Simulation summary

optB88-vdW gives TaRhNiAu (I-4m2) a volume of the unit cell (Z = 2) of 120.1 Å³.
DFT (PBEsol) predicts that NiAlF5 (Immm) has a volume of the unit cell (Z = 2) of 157.8 Å³.
r2SCAN meta-GGA predicts that D022 VPt3 (I4/mmm) has a volume of the unit cell (Z = 2) of 117.9 Å³.
r2SCAN+rVV10 gives GaSiAs (Cmc2_1) a volume of the unit cell (Z = 8) of 520.1 Å³.